Simulation summary

We ran r2SCAN on L12 Fe$_{3}$Ga and found that its constant-pressure heat capacity at room temperature is 95.2 J/(mol K), its heat capacity per unit mass at room temperature is 0.400 J/(g K) and its electronic specific heat C$_{el}$ is 1.2 J/(mol K). We ran PET-OMAD-S (machine-learned potential) on hexagonal potassium antimonide (K3Sb) and found that its lowest optical phonon frequency at Γ (imaginary shown as negative) is 35.28 1/cm, its coefficient of linear expansion at room temperature averaged over the three principal axes is 42.87 ppm/°C, its linear thermal expansion coefficient perpendicular to the c axis at room temperature is 36.46 ppm/°C, its α$_{c}$ at room temperature is 55.69 ppm/°C, its mode-averaged Grüneisen parameter at room temperature is 1.607 and its molar heat capacity at constant pressure and 300 K is 104.40 J/(mol K).